SrMo2O5(SeO3)2 (space group #2), neutral strontium vacancy, Sr-rich chemical potentials; r²SCAN+rVV10; E_form 12.0 eV
Nb4GaC2P (space group #187), neutral niobium vacancy, 2g site at (0, 0, 0.36), under Nb-rich conditions; r2SCAN meta-GGA; E_form 3.5 eV
ScCrTeO6 (space group #163), neutral oxygen vacancy, O-rich chemical potentials; r²SCAN+U; E_form 3.6 eV
chalcopyrite CuBS2, neutral copper vacancy, Cu-rich chemical potentials; r2SCAN meta-GGA; E_form 0.4 eV
MoVS3Te (space group #187), neutral sulfur vacancy (site 3 of 3), 36-atom simulation cell, with respect to the elemental phases; r²SCAN+D3(BJ); E_form 1.6 eV
BaGaGeH (space group P3m1), neutral Ge interstitial, 36-atom cell, from the pure elements; MS0 (remark: doubtful: it includes the strain energy of another functional's geometry); E_form 3.7 eV
In6AlP2As5 (space group Cm), neutral In-on-P antisite (next to 4 In), 42-atom cell, from the pure elements; GGA-PBEsol; E_form 2.3 eV
Sc3ZrN4 (space group #65), neutral nitrogen vacancy, N-rich chemical potentials; r2SCAN meta-GGA; E_form 4.4 eV